First-principles data

r²SCAN gives Mg2Pt2In (space group Immm) a spectral width of the hyperbolic regime of 0.31 eV and an average interband dielectric loss factor ε″ over the 800–2500 nm band of 18.